tetragonal Ba4 Na1 O1 P3 (I4/mcm, No. 140) by r2SCAN+rVV10 shifted to the HSE06 gap -> calculated onset–gap separation (E_onset − E_gap) 0.32 eV, direct-transition absorption onset at α = 10 × 10⁴ cm⁻¹ 2.67 eV, α_direct at λ = 589 nm 6.6 per μm, theoretical maximum power conversion efficiency of a 0.5 μm thick solar cell from direct absorption 21.1 %
triclinic In1 Se3 (P1, No. 1) by r2SCAN+rVV10 shifted to the HSE06 gap -> calculated onset–gap separation (E_onset − E_gap) 0.23 eV, direct-transition absorption onset at α = 10 × 10⁴ cm⁻¹ 2.43 eV, α_direct at λ = 589 nm 4.8 per μm, theoretical maximum power conversion efficiency of a 0.5 μm thick solar cell from direct absorption 24.9 %
monoclinic Ba2 O6 Pr1 Ru1 (C2/m, No. 12) by r2SCAN shifted to the HSE06 gap (remark: 4f levels left out) -> calculated onset–gap separation (E_onset − E_gap) 0.61 eV, direct-transition absorption onset at α = 10 × 10⁴ cm⁻¹ 3.10 eV, α_direct at λ = 589 nm 0.00 per μm, theoretical maximum power conversion efficiency of a 0.5 μm thick solar cell from direct absorption 5.1 %
K2SeI2Br4 (I4/m) by r2SCAN+rVV10 shifted to the HSE06 gap -> calculated onset–gap separation (E_onset − E_gap) 0.26 eV, direct-transition absorption onset at α = 10 × 10⁴ cm⁻¹ 2.56 eV, α_direct at λ = 589 nm 0.00 per μm, theoretical maximum power conversion efficiency of a 0.5 μm thick solar cell from direct absorption 11.9 %
rhombohedral chromic iodide (CrI3) (R-3, No. 148) by r2SCAN+U+rVV10 shifted to the HSE06 gap -> calculated onset–gap separation (E_onset − E_gap) 0.22 eV, direct-transition absorption onset at α = 10 × 10⁴ cm⁻¹ 2.22 eV, α_direct at λ = 589 nm 5.3 per μm, theoretical maximum power conversion efficiency of a 0.5 μm thick solar cell from direct absorption 19.7 %
orthorhombic N5 Np1 Ta2 (Cmcm, No. 63) by r2SCAN shifted to the HSE06 gap -> calculated onset–gap separation (E_onset − E_gap) 0.22 eV, direct-transition absorption onset at α = 10 × 10⁴ cm⁻¹ 2.76 eV, α_direct at λ = 589 nm 1.6 per μm, theoretical maximum power conversion efficiency of a 0.5 μm thick solar cell from direct absorption 17.9 %
orthorhombic Au1 Ba1 La1 S1 Te2 (Cmcm, No. 63) by r2SCAN+rVV10 shifted to the HSE06 gap -> calculated onset–gap separation (E_onset − E_gap) 0.56 eV, direct-transition absorption onset at α = 10 × 10⁴ cm⁻¹ 2.53 eV, α_direct at λ = 589 nm 2.3 per μm, theoretical maximum power conversion efficiency of a 0.5 μm thick solar cell from direct absorption 16.9 %
hexagonal copper monobromide (CuBr) (P6_3/mmc, No. 194) by r2SCAN shifted to the HSE06 gap -> calculated onset–gap separation (E_onset − E_gap) 0.11 eV, direct-transition absorption onset at α = 10 × 10⁴ cm⁻¹ 3.96 eV, α_direct at λ = 589 nm 0.084 per μm, theoretical maximum power conversion efficiency of a 0.5 μm thick solar cell from direct absorption 18.1 %
monoclinic Li2 Mg3 Pa1 Se6 (C2/m, No. 12) by r2SCAN shifted to the HSE06 gap -> calculated onset–gap separation (E_onset − E_gap) 0.49 eV, direct-transition absorption onset at α = 10 × 10⁴ cm⁻¹ 4.51 eV, α_direct at λ = 589 nm 0.00 per μm, theoretical maximum power conversion efficiency of a 0.5 μm thick solar cell from direct absorption 2.8 %
tetragonal O6 Pt1 Rh1 Sn1 (P4_2nm, No. 102) by r2SCAN shifted to the HSE06 gap -> calculated onset–gap separation (E_onset − E_gap) 0.07 eV, direct-transition absorption onset at α = 10 × 10⁴ cm⁻¹ 1.49 eV, α_direct at λ = 589 nm 9.9 per μm, theoretical maximum power conversion efficiency of a 0.5 μm thick solar cell from direct absorption 30.2 %
tetragonal Ca1 In1 Mo2 O8 (I-4, No. 82) by r2SCAN+U shifted to the HSE06 gap -> calculated onset–gap separation (E_onset − E_gap) 0.01 eV, direct-transition absorption onset at α = 10 × 10⁴ cm⁻¹ 1.94 eV, α_direct at λ = 589 nm 7.8 per μm, theoretical maximum power conversion efficiency of a 0.5 μm thick solar cell from direct absorption 21.2 %
monoclinic Hf1 N2 Te1 Th1 (P2_1/m, No. 11) by r2SCAN shifted to the HSE06 gap -> calculated onset–gap separation (E_onset − E_gap) 0.74 eV, direct-transition absorption onset at α = 10 × 10⁴ cm⁻¹ 3.11 eV, α_direct at λ = 589 nm 0.00 per μm, theoretical maximum power conversion efficiency of a 0.5 μm thick solar cell from direct absorption 7.4 %
Sr2Rh3O8 (C2/m) by r2SCAN shifted to the HSE06 gap -> calculated onset–gap separation (E_onset − E_gap) 0.05 eV, direct-transition absorption onset at α = 10 × 10⁴ cm⁻¹ 1.67 eV, α_direct at λ = 589 nm 45 per μm, theoretical maximum power conversion efficiency of a 0.5 μm thick solar cell from direct absorption 28.4 %
SrZnMnSe3 (Cmcm) by r2SCAN shifted to the HSE06 gap -> calculated onset–gap separation (E_onset − E_gap) 0.57 eV, direct-transition absorption onset at α = 10 × 10⁴ cm⁻¹ 3.73 eV, α_direct at λ = 589 nm 0.00 per μm, theoretical maximum power conversion efficiency of a 0.5 μm thick solar cell from direct absorption 2.4 %
Y2Ag3BiSe6 (C2/m) by r2SCAN shifted to the HSE06 gap -> calculated onset–gap separation (E_onset − E_gap) 0.63 eV, direct-transition absorption onset at α = 10 × 10⁴ cm⁻¹ 2.46 eV, α_direct at λ = 589 nm 0.48 per μm, theoretical maximum power conversion efficiency of a 0.5 μm thick solar cell from direct absorption 13.8 %
trigonal Bi2 Ce1 Li3 (P-3m1, No. 164) by r2SCAN shifted to the HSE06 gap -> calculated onset–gap separation (E_onset − E_gap) 0.62 eV, direct-transition absorption onset at α = 10 × 10⁴ cm⁻¹ 1.24 eV, α_direct at λ = 589 nm 45 per μm, theoretical maximum power conversion efficiency of a 0.5 μm thick solar cell from direct absorption 7.6 %
Ba2RhTeO6 (R-3m) by r2SCAN shifted to the HSE06 gap -> calculated onset–gap separation (E_onset − E_gap) 0.30 eV, direct-transition absorption onset at α = 10 × 10⁴ cm⁻¹ 1.79 eV, α_direct at λ = 589 nm 16 per μm, theoretical maximum power conversion efficiency of a 0.5 μm thick solar cell from direct absorption 22.0 %
tetragonal Cr1 Cu1 O6 Ta1 (P4_2nm, No. 102) by r2SCAN+U shifted to the HSE06 gap -> calculated onset–gap separation (E_onset − E_gap) 0.11 eV, direct-transition absorption onset at α = 10 × 10⁴ cm⁻¹ 1.62 eV, α_direct at λ = 589 nm 29 per μm, theoretical maximum power conversion efficiency of a 0.5 μm thick solar cell from direct absorption 30.3 %
trigonal Ac1 Ge1 Ir1 O6 (P-31c, No. 163) by r2SCAN shifted to the HSE06 gap -> calculated onset–gap separation (E_onset − E_gap) 0.11 eV, direct-transition absorption onset at α = 10 × 10⁴ cm⁻¹ 1.72 eV, theoretical maximum power conversion efficiency of a 0.5 μm thick solar cell from direct absorption 24.0 %
monoclinic Cr2 Ge1 K2 S6 (C2/m, No. 12) by r2SCAN shifted to the HSE06 gap -> calculated onset–gap separation (E_onset − E_gap) 0.24 eV, direct-transition absorption onset at α = 10 × 10⁴ cm⁻¹ 2.74 eV, α_direct at λ = 589 nm 0.00 per μm, theoretical maximum power conversion efficiency of a 0.5 μm thick solar cell from direct absorption 12.3 %
monoclinic Ce1 H8 K1 N4 (C2/c, No. 15) by r2SCAN shifted to the HSE06 gap -> calculated onset–gap separation (E_onset − E_gap) 0.61 eV, direct-transition absorption onset at α = 10 × 10⁴ cm⁻¹ 6.23 eV, α_direct at λ = 589 nm 0.00 per μm, theoretical maximum power conversion efficiency of a 0.5 μm thick solar cell from direct absorption 1.1 %
rhombohedral F12 Pd1 Rb2 Zn3 (R-3m, No. 166) by r2SCAN shifted to the HSE06 gap -> calculated onset–gap separation (E_onset − E_gap) 0.14 eV, direct-transition absorption onset at α = 10 × 10⁴ cm⁻¹ 3.72 eV, α_direct at λ = 589 nm 0.00 per μm, theoretical maximum power conversion efficiency of a 0.5 μm thick solar cell from direct absorption 6.9 %
trigonal At2 Cd1 (P-3m1, No. 164) by r2SCAN shifted to the HSE06 gap+SOC -> calculated onset–gap separation (E_onset − E_gap) 0.25 eV, direct-transition absorption onset at α = 10 × 10⁴ cm⁻¹ 2.35 eV, α_direct at λ = 589 nm 4.7 per μm, theoretical maximum power conversion efficiency of a 0.5 μm thick solar cell from direct absorption 24.6 %
tetragonal As2 Ba4 S1 (I-42d, No. 122) by r2SCAN+rVV10 shifted to the HSE06 gap -> calculated onset–gap separation (E_onset − E_gap) 0.05 eV, direct-transition absorption onset at α = 10 × 10⁴ cm⁻¹ 2.34 eV, α_direct at λ = 589 nm 4.1 per μm, theoretical maximum power conversion efficiency of a 0.5 μm thick solar cell from direct absorption 25.2 %